{"formula": "SrCr2F6", "sg": "C2/m", "case": "300 K", "xc": "r2SCAN+U", "50% thermal conductivity accumulation frequency [cm⁻¹]": 49, "90% thermal conductivity accumulation frequency [cm⁻¹]": 231}
{"formula": "ScSi(001)/cubic CdSe(110) stack", "xc": "r2SCAN+rVV10", "shortest nearest-neighbour distance across the interface [Å]": 2.38, "interface dipole potential [eV]": -0.833}
{"formula": "SiSSe", "sg": "Ima2", "case": "at 2 gigapascals", "xc": "HSE06+D3", "frequency of the lowest Γ-point optical mode (negative values denote imaginary frequencies) [cm⁻¹]": 79.91}
{"formula": "HfZrO4", "sg": "Pc", "case": "Sr_Hf-Sr_Hf complex, ordered alloy", "xc": "r²SCAN", "association energy (energy released on pairing) for (Sr_Hf-Sr_Hf)^{-2} formed from Sr_Hf^{-2} + Sr_Hf^{0} [eV]": 0.28}
{"formula": "SrGa2O4", "sg": "P2_1/c", "case": "(001) surface, 3 O termination above O, from the bulk band edges", "xc": "HSE06", "VBM depth below vacuum [eV]": 7.49}
{"formula": "amorphous B47N41C7H5 at 2.951 g/cm³", "xc": "r2SCAN+rVV10", "remark": "a learned potential made the glass", "minimum thermal conductivity at 300 K (Cahill-Pohl model) [W/(m·K)]": 2.0, "Cahill–Pohl κ_min in the high-temperature limit [W/(m·K)]": 4.6, "longitudinal elastic wave speed [km/s]": 13.0, "shear wave speed [km/s]": 7.94}
{"formula": "Li2CaUTe4", "sg": "P2/m", "xc": "HSE06", "calculated minimum vertical gap between the valence and conduction bands [eV]": 1.82}
{"formula": "C16H19NO3", "sg": "P-1", "xc": "r2SCAN+rVV10", "formation enthalpy [eV/atom]": -0.13}
{"formula": "MgY2SnO6", "sg": "P-6m2", "case": "lattice fixed to that of MgSc2SnO6", "xc": "PBEsol", "calculated lowest direct bandgap [eV]": 0.957}
{"formula": "Zn2TiO4", "sg": "Fd-3m", "case": "free holes", "xc": "r2SCAN + spin-orbit coupling", "peak τ-scaled power factor σS²/τ at 300 K [×10¹⁰ W/(m K² s)]": 16, "peak τ-scaled power factor σS²/τ at 600 K [×10¹⁰ W/(m K² s)]": 48, "peak τ-scaled power factor σS²/τ at 900 K [×10¹⁰ W/(m K² s)]": 63}
{"formula": "alpha-Al2O3", "sg": "R-3c", "case": "Cl_O-Si_Al complex", "xc": "PBE0", "remark": "Cl_O–Si_Al(-2) has rearranged away from the named sites; the host may rearrange around Cl_O–Si_Al(-2)", "double acceptor level (-2/-1) above E_v [eV]": 7.94}
{"formula": "V4O5(AsO4)2", "sg": "P1", "xc": "r²SCAN", "average atomic basin volume of vanadium from Bader analysis [Å3]": 7.2, "average atomic basin volume of arsenic from Bader analysis [Å3]": 7.5, "average atomic basin volume of oxygen from Bader analysis [Å3]": 12.7}
{"formula": "Cs3V4O8(TeO3)2Cl", "sg": "Pnnm", "xc": "r2SCAN+U", "mean Bader charge on cesium atoms [e]": 0.91, "mean Bader charge on vanadium atoms [e]": 2.20, "mean Bader charge on tellurium atoms [e]": 2.36, "mean Bader charge on chlorine atoms [e]": -0.79, "mean Bader charge on oxygen atoms [e]": -1.10}
{"formula": "CsBrF6", "sg": "R-3m", "case": "+3% strain applied along the [0001] axis", "xc": "PBEsol", "remark": "doubtful", "directional harmonic mean hole mass ⟨1/m_h*⟩⁻¹ [m₀]": 6.112}
{"formula": "Ca3Au3Sn2", "sg": "Cmcm", "xc": "r²SCAN", "width of the hyperbolic region [eV]": 0.00, "average imaginary part of the interband relative permittivity (800–2500 nm)": 30}
{"formula": "FeCoIr4", "sg": "Cmc2_1", "xc": "r²SCAN", "formation enthalpy [eV/atom]": -0.01}
{"formula": "Zn3In", "sg": "Cmcm", "case": "(110) surface, 9.7 Å thick film", "xc": "r²SCAN", "remark": "doubtful", "DOS within ~0.2 eV of E_F [states/eV per atom]": 0.337}
{"formula": "K2Ca2USe6", "sg": "C2/m", "xc": "r2SCAN+rVV10", "effective hole mass 16° away from the [101] direction [m₀]": 2.1, "b-axis hole effective mass [m₀]": 2.1, "effective hole mass 10° away from the [10−1] direction [m₀]": 5.8}
{"formula": "Ca2Mg2GeSi", "sg": "P4mm", "case": "Ca vacancy, site 1a at 0 0 0", "xc": "r2SCAN with HSE06 band edges", "acceptor level (-1/0) above E_v [eV]": 0.01, "acceptor level (-1/0) below E_c [eV]": 0.48, "double acceptor level (-2/-1) above E_v [eV]": 0.04, "double acceptor level (-2/-1) below E_c [eV]": 0.45}
{"formula": "HoNiBi", "sg": "F-43m", "xc": "r²SCAN", "remark": "4f levels left out", "ΔE_hull [meV atom⁻¹]": 0.0, "ρ_calc [g/cc]": 10.92, "formation energy E_f calculated with spin–orbit coupling (SOC) [eV/atom]": -0.738}
{"formula": "ZrMnFeSi2", "sg": "I-4m2", "xc": "r²SCAN", "fractional change in magnetic moment per fractional change in volume": 1.70, "bulk modulus under hydrostatic loading [GPa]": 136}
{"formula": "SrSiNbVO8", "sg": "P3", "xc": "r²SCAN", "mean atomic volume [Å3/atom]": 14.0}
{"formula": "Bi3(TeO6)(BO3)", "sg": "P6_3", "xc": "r²SCAN", "ΔE(VB1–VB2) [eV]": 0.08}
{"formula": "TaNb4", "sg": "I4/m", "xc": "r²SCAN", "compression modulus [GPa]": 181}
{"formula": "Nb2SiC", "sg": "P63/mmc", "xc": "AM05", "remark": "doubtful: it includes the strain energy of another functional's geometry", "formation enthalpy [eV/atom]": -0.65}
{"formula": "TiCoSi", "sg": "Pnma", "case": "(101) surface, Si termination above Ti", "xc": "r²SCAN", "work function Φ [eV]": 3.91}
{"formula": "Ba2ZrTe2Se2", "sg": "Pbam", "case": "temperature: 900, bands: hse06, carriers: electrons, doping: 19", "xc": "r2SCAN's bands fitted to HSE06's (with spin-orbit coupling)", "bandgap of the input band structure (HSE06 with SOC) [eV]": 1.07}
{"formula": "Ni6Pt", "sg": "C2/m", "xc": "r2SCAN + spin-orbit coupling", "spin-only magnetisation [T]": 0.72}
{"formula": "GaAl2P3", "sg": "I-4m2", "case": "+1% isotropic strain within the (001) plane", "xc": "PET-MAD-S 1.6+D3(BJ) (machine-learned potential)", "energy difference ΔE with respect to the unstrained lattice [meV atom⁻¹]": 1.560, "⟨σ_∥⟩ (tension positive) [GPa]": 1.222}
{"formula": "RbLaSiS4", "sg": "Pnma", "xc": "r2SCAN+rVV10", "remark": "has imaginary modes", "phonon ω_min (imaginary modes negative) [cm⁻¹]": -41, "largest phonon frequency in the Brillouin zone [cm⁻¹]": 588, "highest zone-centre LO frequency [cm⁻¹]": 588}
{"formula": "Pm-3m Ti3AlN(100) on P-62m TaN(11-20)", "xc": "r2SCAN+rVV10", "shortest nearest-neighbour distance across the interface [Å]": 2.08}
{"formula": "Na2Sr2Tl", "sg": "I4/mmm", "xc": "r²SCAN", "450 nm reflectance [%]": 53, "550 nm reflectance [%]": 67, "633 nm reflectance [%]": 72, "650 nm reflectance [%]": 72}